Computed values

DFT-r2SCAN gives Y2NiIn3 in Pmm2, No. 25 a L* value of 76, a CIE 1976 a* coordinate of 2, a CIELAB b* of 5 and a CIELAB chroma C* of 6.

DFT-r2SCAN gives Na2ReN3 in Cmc21, No. 36 a G-modulus of 25 GPa and a Young's modulus E of 64 GPa.

DFT-r2SCAN gives LiSrInO3 in P21/m, No. 11 an effective mass of holes at an angle of 12° to [101] of 4.5 mₑ, a hole effective mass along the b axis of 6.9 mₑ and an effective mass of holes at an angle of 14° to [10−1] of 13 mₑ.

DFT-PBEsol gives SrMnPdAs2(100) surface in I-4m2, No. 119 (slab thickness = 4.2 Å) a CBM depth below vacuum of 4.46 eV.

DFT-r2SCAN gives a dilute Ta impurity in MnGaGe in P4/nmm, No. 129 (remark: it replaces Mn; with a chemical potential of -0.4 eV for the replaced atom) an E_sol relative to the pure solute element of -0.56 eV.

GLLB-SC gives WAlO4 in C2/m, No. 12 (remark: doubtful) an average electron effective mass of 4.29 mₑ.

DFT-r2SCAN predicts that a nanosheet of Pt3S2Te2Se2 (biaxial in-plane strain ε = -1%) has an ionization potential (IP) of 5.22 eV.

DFT-r2SCAN gives Na10O3Cl4 in I4/mmm, No. 139 an avg. Bader vol. (Na) of 9.6 Å^3, an avg. Bader vol. (O) of 21.1 Å^3 and an avg. Bader vol. (Cl) of 39.2 Å^3.

DFT-r2SCAN gives BaNi2In5 in Immm, No. 71 a Ni–In nearest-neighbor distance of 2.49 Å and a Ba–In nearest-neighbor distance of 3.65 Å.

DFT-PBEsol predicts that La2LuAlS6 in R3, No. 146 has an εs of 21.4.

r²SCAN+rVV10 predicts that amorphous Ge27As23Se31S19 (at.%) (remark: a learned potential made the glass; this method failed its lab check; its conductivities tend to be low) has an Allen–Feldman thermal conductivity κAF at T = 600 K of 0.169 W/m-K.

DFT-r2SCAN gives Ca12MgZn5 in Immm, No. 71 an EFG Vzz (Mg) of 0.33 ×10²¹ V/m², a (Vxx − Vyy)/Vzz at the Mg site of 0.75, a magnitude of the Mg quadrupole coupling constant of 1.61 MHz and a highest nuclear quadrupole resonance frequency of magnesium of 0.443 MHz.

DFT-r2SCAN predicts that LaZn2As2 in P-3m1, No. 164 has a magnitude of the Zn quadrupole coupling constant of 0.602 MHz, a highest nuclear quadrupole resonance frequency of zinc of 0.181 MHz, an EFG Vzz (As) of -5.85 ×10²¹ V/m², a (Vxx − Vyy)/Vzz at the As site of 0.00, a magnitude of the As quadrupole coupling constant of 44.0 MHz and a highest nuclear quadrupole resonance frequency of arsenic of 22.0 MHz.

r²SCAN+rVV10 with HSE06 band edges gives a TaN(10-11) (P-62m)/cubic HfO2(110) Schottky contact (remark: this method failed a lab check: a barrier's change between two metals on one substrate) an n-type Schottky barrier of 1.55 eV and a p-type Schottky barrier of 3.88 eV.

DFT-PBEsol predicts that Mg5S3Te2 in Imm2, No. 44 has a highest Gamma-point phonon wavenumber of the calculated cell of 360.4 cm-1.

r²SCAN+U predicts that CaNi3(P2O7)2 in P21/c has a hole effective mass mh* at 12° from [001] of 9.4 mₑ, a hole effective mass along the b axis of 19 mₑ and a hole effective mass at 12° from the normal to the bc plane of 25 mₑ.

DFT-HSE06 predicts that Mg2WO5 in Cmcm, No. 63 has a theoretical direct band gap of 4.28 eV, a theoretical band gap in the presence of spin-orbit coupling of 3.88 eV and a theoretical SOC-corrected minimum direct gap of 4.25 eV.

G0W0 from r²SCAN, with spin-orbit coupling where it matters, at 300 K predicts that BaIn2P2 in R-3m has a valence-band density of states mass from G₀W₀ of 0.24 mₑ.

DFT-r2SCAN gives Ir3Te4Se2 in C2/m, No. 12 a Fermi-level density of states of 0.20 per eV per atom.

DFT-r2SCAN gives ScZrGe2 in P2/c a scandium 3d occupation number per atom of 2.0, a centre of gravity of the occupied Sc 3d states with respect to the Fermi energy of -1.89 eV, a zirconium 4d occupation number per atom of 3.2, a centre of gravity of the occupied Zr 4d states with respect to the Fermi energy of -2.15 eV, a germanium 4s occupation number per atom of 1.3 and a centre of gravity of the occupied Ge 4s states with respect to the Fermi energy of -9.12 eV.

DFT-r2SCAN predicts that Zr6CrSb2 in P-62m, No. 189 has a Drude plasma energy ħΩ_p of 2.18 eV, an rms Fermi velocity ⟨v_F²⟩^(1/2) of 2.33 ×10⁵ m/s, a product of electrical resistivity ρ and carrier mean free path λ of 25.9 ×10⁻¹⁶ Ω m², a minimum unscreened plasma frequency of 1.41 eV, a maximum plasma frequency of 3.20 eV and a ρλ product along the best axis of 12.5 ×10⁻¹⁶ Ω m².

DFT-r2SCAN gives Ag2HgF5 in C2/c, No. 15 a magnetization M of 0.00 μB per atom.

DFT-r2SCAN predicts that Zr5N2 in C2/c, No. 15 has an elastic tensor component C11 of 265 GPa, an elastic tensor component C12 of 111 GPa, an elastic tensor component C13 of 73.6 GPa, an elastic tensor component C22 of 227 GPa, an elastic tensor component C23 of 143 GPa and an elastic tensor component C33 of 238 GPa.

r²SCAN+rVV10 gives KAgZnSe2 in Cmme, No. 67 an Ag–Se nearest-neighbor distance of 2.48 Å, a Zn–Se nearest-neighbor distance of 2.49 Å and a K–Se nearest-neighbor distance of 3.45 Å.